{"compound": "VZn", "space_group": "P4/nmm", "method": "MACE-MPA-0 (machine-learned potential)", "frequency of the lowest Γ-point optical mode (negative values denote imaginary frequencies) [cm-1]": 79.15}
{"compound": "rhombohedral CuLaO3", "system": "-1.5% (10-10) biaxial strain, out-of-plane dimension fixed", "method": "PET-OMAD-S (machine-learned potential)", "frequency of the lowest Γ-point optical mode (negative values denote imaginary frequencies) [cm-1]": 95.08}
{"compound": "Ti4CP2N", "space_group": "P-3m1", "method": "PET-OMAD-S (machine-learned potential)", "frequency of the lowest Γ-point optical mode (negative values denote imaginary frequencies) [cm-1]": 165.1}
{"compound": "InGa3P3Sb", "space_group": "P3m1", "method": "DFT (PBEsol)", "frequency of the lowest Γ-point optical mode (negative values denote imaginary frequencies) [cm-1]": 40.65}
{"compound": "Al5InP3Sb3", "space_group": "P3m1", "method": "hybrid DFT (HSE06)", "frequency of the lowest Γ-point optical mode (negative values denote imaginary frequencies) [cm-1]": 32.03}
{"compound": "FeTlB2O6", "space_group": "R-3", "method": "PET-OMat-S (machine-learned potential)", "remark": "not the ground state", "frequency of the lowest Γ-point optical mode (negative values denote imaginary frequencies) [cm-1]": 135.2}
{"compound": "VCs2I3F", "space_group": "Immm", "method": "DFT (r2SCAN)", "frequency of the lowest Γ-point optical mode (negative values denote imaginary frequencies) [cm-1]": 27.27}
{"compound": "strontium magnesium phosphide SrMg5P4", "space_group": "P-3m1", "method": "optB88-vdW", "frequency of the lowest Γ-point optical mode (negative values denote imaginary frequencies) [cm-1]": 95.85}
{"compound": "ZnGa2Se4", "space_group": "P-42m", "method": "MACE-MPA-0 (machine-learned potential)", "frequency of the lowest Γ-point optical mode (negative values denote imaginary frequencies) [cm-1]": 68.81}
{"compound": "MgAs2O6", "space_group": "P-31m", "system": "-2.4% uniaxial deformation along [11-20], cell otherwise fixed", "method": "DFT (PBEsol)", "frequency of the lowest Γ-point optical mode (negative values denote imaginary frequencies) [cm-1]": 189.7}
{"compound": "barium silicide BaSi2", "space_group": "P4332", "system": "ε_biax = -1.2% in the (001) plane", "method": "PET-OMat-S (machine-learned potential)", "frequency of the lowest Γ-point optical mode (negative values denote imaginary frequencies) [cm-1]": 61.25}
{"compound": "PdNiO2", "space_group": "R-3m", "system": "+1% biaxial strain in the (0001) plane", "method": "WC", "frequency of the lowest Γ-point optical mode (negative values denote imaginary frequencies) [cm-1]": 143.5}